Simulation summary

| Crystal | Space group | Theory | Remark | Total magnetic moment [μB/formula unit] |
|---|---|---|---|---|
| NbTaRu<sub>2</sub>K<sub>4</sub>O<sub>12</sub> | P4/mmm, No. 123 | r²SCAN+rVV10 | - | 0.07 |
| Ag<sub>4</sub>Nd<sub>3</sub>LaCl<sub>16</sub> | P-4, No. 81 | r²SCAN+rVV10 | 4f moments left out | 0.00 |
| Na<sub>3</sub>C<sub>7</sub>H<sub>2</sub> | P321, No. 150 | r²SCAN+rVV10 | - | 0.00 |
| CrTiZr<sub>2</sub>N<sub>4</sub> | Imma, No. 74 | r²SCAN | another spin order may be lower | 2.27 |
| Mg2Ti(CN2)N2 | Pm | r²SCAN+rVV10 | - | 0.00 |
| stannous fluoride | P4<sub>1</sub>, No. 76 | HSE06+D3 | - | 0.00 |
| Ga<sub>4</sub>Co<sub>3</sub>Pt | R3, No. 146 | GGA-PBEsol | another spin order may be lower | 1.11 |
| scandium monoselenide | P-6m2, No. 187 | r²SCAN | - | 0.9 |
| CuLi<sub>3</sub>S<sub>2</sub> | Ibam, No. 72 | HSE | - | 0.00 |
| In<sub>3</sub>Ca<sub>5</sub> | I4/mcm, No. 140 | r²SCAN | the magnetic order is undecided | 0.07 |
| Li3LuCl6 | C2 | r²SCAN | - | 0.00 |
| BiAs3 | R-3m | r²SCAN | - | 0.00 |
| Mg<sub>2</sub>Ge<sub>2</sub>As<sub>3</sub>P | C2, No. 5 | HSE | - | 0.00 |
| Ba2Rh9In7 | P6/mmm | r²SCAN | - | 0.00 |
| Mo3S7Cl4 | P21/c | r²SCAN+rVV10 | - | 0.00 |
| A15 IrCr<sub>3</sub> | - | HSEsol | in its own antiferromagnetic order | 0.00 |
| Mn2Al | I4/mmm | r²SCAN | - | 0.00 |
| cesium chromate | P-3m1, No. 164 | r²SCAN | - | 0.00 |
| FeMgLa<sub>4</sub> | F-43m, No. 216 | r²SCAN | - | 0.00 |
| CuTi<sub>3</sub>V<sub>2</sub>P<sub>6</sub>O<sub>24</sub> | P1, No. 1 | r²SCAN+U | - | 5.00 |
| Zr<sub>2</sub>AcN<sub>3</sub> | P-3m1, No. 164 | r²SCAN | - | 0.00 |
| ScMnNi4 | F-43m | GGA-PBEsol | - | 5.26 |
| Mn<sub>2</sub>C | I4/mcm, No. 140 | LAK | another spin order may be lower | 5.45 |
| Th4Rh4PbSn | Pmmm | r²SCAN | - | 0.00 |